{"compound": "MoSSe monolayer (Se side down) contacted by Tl(10-10)", "method": "r2SCAN+rVV10", "rigid work of separation [J/m^2]": 0.418, "vertical distance between the monolayer and the surface [angstrom]": 3.069, "WF of the contact [eV]": 3.654, "vacuum level (VL) shift due to the added sheet [eV]": 1.213}
{"compound": "BiOBr monolayer contacted by RuAl(110)", "method": "r2SCAN+rVV10", "rigid work of separation [J/m^2]": 0.533, "vertical distance between the monolayer and the surface [angstrom]": 2.785, "WF of the contact [eV]": 4.816, "vacuum level (VL) shift due to the added sheet [eV]": -0.419}
{"compound": "monolayer BiOCl on RhTe2", "method": "r2SCAN+rVV10", "rigid work of separation [J/m^2]": 0.231, "vertical distance between the monolayer and the surface [angstrom]": 3.346, "WF of the contact [eV]": 5.174, "vacuum level (VL) shift due to the added sheet [eV]": -0.076}
{"compound": "arsenene monolayer contacted by PdTe2", "method": "r2SCAN+rVV10", "rigid work of separation [J/m^2]": 0.251, "vertical distance between the monolayer and the surface [angstrom]": 3.423, "WF of the contact [eV]": 4.812, "vacuum level (VL) shift due to the added sheet [eV]": -0.233}
{"compound": "SnSe monolayer contacted by Au(100)", "method": "r2SCAN+rVV10", "rigid work of separation [J/m^2]": 1.03, "vertical distance between the monolayer and the surface [angstrom]": 2.57, "WF of the contact [eV]": 5.15, "vacuum level (VL) shift due to the added sheet [eV]": -0.827}
{"compound": "SnSe monolayer contacted by VTe2", "method": "r2SCAN+rVV10", "rigid work of separation [J/m^2]": 0.389, "vertical distance between the monolayer and the surface [angstrom]": 3.28, "WF of the contact [eV]": 4.81, "vacuum level (VL) shift due to the added sheet [eV]": -0.166}
{"compound": "phosphorene monolayer contacted by IrTe2", "method": "r2SCAN+rVV10", "rigid work of separation [J/m^2]": 0.335, "vertical distance between the monolayer and the surface [angstrom]": 3.424, "WF of the contact [eV]": 5.091, "vacuum level (VL) shift due to the added sheet [eV]": -0.055}
{"compound": "WSi2N4 monolayer contacted by VN(100)", "method": "r2SCAN+rVV10", "rigid work of separation [J/m^2]": 0.437, "vertical distance between the monolayer and the surface [angstrom]": 3.216, "WF of the contact [eV]": 3.794, "vacuum level (VL) shift due to the added sheet [eV]": -0.248}
{"compound": "GaSe monolayer contacted by Cu(111)", "method": "r2SCAN+rVV10", "rigid work of separation [J/m^2]": 0.658, "vertical distance between the monolayer and the surface [angstrom]": 2.51, "WF of the contact [eV]": 4.96, "vacuum level (VL) shift due to the added sheet [eV]": -0.937}
{"compound": "ZrSe3 monolayer contacted by Cu(111)", "method": "r2SCAN+rVV10", "remark": "the sheet didn't stay whole", "rigid work of separation [J/m^2]": 1.493, "vertical distance between the monolayer and the surface [angstrom]": 2.326, "WF of the contact [eV]": 4.960, "vacuum level (VL) shift due to the added sheet [eV]": -0.010}
{"compound": "BiOI monolayer contacted by Ti(0001)", "method": "r2SCAN+rVV10", "rigid work of separation [J/m^2]": 1.086, "vertical distance between the monolayer and the surface [angstrom]": 2.464, "WF of the contact [eV]": 4.629, "vacuum level (VL) shift due to the added sheet [eV]": -0.457}
{"compound": "ZrS2 monolayer contacted by Ir(111)", "method": "r2SCAN+rVV10", "remark": "the sheet didn't stay whole", "rigid work of separation [J/m^2]": 2.03, "vertical distance between the monolayer and the surface [angstrom]": 2.22, "WF of the contact [eV]": 5.63, "vacuum level (VL) shift due to the added sheet [eV]": -0.454}
{"compound": "α-In2Se3 monolayer (octahedral In down) contacted by NiAl(110)", "method": "r2SCAN+rVV10", "remark": "the sheet didn't stay whole", "rigid work of separation [J/m^2]": 1.81, "vertical distance between the monolayer and the surface [angstrom]": 2.12, "WF of the contact [eV]": 4.88, "vacuum level (VL) shift due to the added sheet [eV]": -0.0970}
{"compound": "SnSe2 monolayer contacted by Sb(01-12)", "method": "r2SCAN+rVV10", "rigid work of separation [J/m^2]": 0.363, "WF of the contact [eV]": 4.355}